Computed values

* BReW (Ima2): r²SCAN cell volume 142.3 Å³, number of formula units Z 4
* AlNbO4 (P-4m2): MACE-MPA-0+D3(BJ) (machine-learned potential) cell volume 60.11 Å³, number of formula units Z 1
* KNa2 (P6_3/mmc): PET-OMAD-S (machine-learned potential) cell volume (Z = 4) 560.1 Å³
* AuSi3Sr (I4mm): B3LYP cell volume (Z = 2) 204.2 Å³
* AlAg3 (Pm-3m): EAM (force field) cell volume (4 atoms) 67.45 Å³, volume per atom 16.86 Å³
* AlHfPt (P6_3/mmc): r²SCAN+SOC cell volume 102.4 Å³, number of atoms in the cell 6
* Pd4Te3SeBr8 (Cm): rev-vdW-DF2 cell volume 830.4 Å³, number of atoms in the cell 32
* AlCMoTa (P-6m2): r²SCAN cell volume (8 atoms) 110.3 Å³, volume per atom 13.79 Å³